At the r2SCAN level, As3Co4S5 (space group R3) shows an electron occupation of the 3p subshell per sulfur atom of 4.4 and an occupied S 3p band center relative to the Fermi level of -5.30 eV.

According to HSE06, Hf4N6Zr (space group Cmcm) has a calculated energy band gap of 0.00 eV.

At the revTPSS level, Al2Co3Fe (space group P4/mmm) shows a largest local moment of 2.84 Bohr magnetons, a Js of 0.89 T, an absolute DOS spin polarization at EF of 78 % and a min(E_non-FM) − EFM of 21 meV per magnetic atom.

According to r2SCAN, BeHg2STe2 (space group I-4m2) has an arithmetic mean of the Voigt and Reuss shear moduli of 19.71 GPa, a Young's modulus (Voigt–Reuss–Hill average) of 52.45 GPa, a C11 of 82.61 GPa, a C12 of 26.09 GPa and a C13 of 43.28 GPa.

At the r2SCAN+rVV10 level, P-3m1 SiTe2(0001) on R-3m Sb2Te3(0001) (remark: this method failed a lab check: work of separation) shows a work of separation of 0.26 J m⁻².

At the r2SCAN+D3(BJ) level, C4La4O3S (space group Cm) (remark: doubtful) shows a conduction-band effective mass of 1.88 m0.

At the r2SCAN level, Au3CaIn3Y2 (space group Amm2) shows a spectral width of the hyperbolic regime of 0.13 eV and an interband ε2 averaged over 800–2500 nm of 28.

According to r2SCAN, IrNb5Ta2 (space group I4/mmm) has a mean atomic volume of 17.4 Å³ per atom.

At the r2SCAN level, AsF6LiRb2 (space group Fm-3m) shows an average electronic part of the relative permittivity of 2.470, a long-wavelength refractive index n∞ averaged over polarisation directions of 1.572 and a double refraction (ne − no) of 0.000.

At the LDA level, TiTaFeIr (space group F-43m) shows a mean atomic volume of 14.2 Å³ per atom.

At the r2SCAN level, Pd4TiZn3 (space group I4/mmm) shows an electron occupation of the 3d subshell per titanium atom of 2.8, an occupied Ti 3d band center relative to the Fermi level of -2.66 eV, an electron occupation of the 4d subshell per palladium atom of 9.4, an occupied Pd 4d band center relative to the Fermi level of -3.81 eV, an electron occupation of the 3d subshell per zinc atom of 10 and an occupied Zn 3d band center relative to the Fermi level of -7.68 eV.

At the r2SCAN level, copper metavanadate (CuV2O6) (space group P-1) shows a mean phonon frequency ⟨ω⟩ for Cu atoms of 196 1/cm, a mean phonon frequency ⟨ω⟩ for V atoms of 389 1/cm and a mean phonon frequency ⟨ω⟩ for O atoms of 448 1/cm.

At the r2SCAN level, Cu9PdRh2 (space group P4/mmm) shows a Rh 4d contribution to N(EF) in states per eV per Rh atom of 1.67, a Pd 4d contribution to N(EF) in states per eV per Pd atom of 0.29 and a Cu 3d contribution to N(EF) in states per eV per Cu atom of 0.32.

According to r2SCAN, AgAl2Ga6 (space group P-6m2) has an Ag 4d contribution to N(EF) in states per eV per Ag atom of 0.063, a Ga 4s contribution to N(EF) in states per eV per Ga atom of 0.12, a Ga 4p contribution to N(EF) in states per eV per Ga atom of 0.29 and an Al 3p contribution to N(EF) in states per eV per Al atom of 0.25.

At the r2SCAN level, Ga2La3Ni4 (space group C2/m) shows an average QTAIM atomic volume of La of 23.1 Å³, an average QTAIM atomic volume of Ni of 17.1 Å³ and an average QTAIM atomic volume of Ga of 19.1 Å³.

According to HSE06, kesterite CZTS has a length of lattice vector a of 5.454 Å and a c of 10.88 Å. In experiments on it, a = 5.427, c = 10.84 Å (kesterite).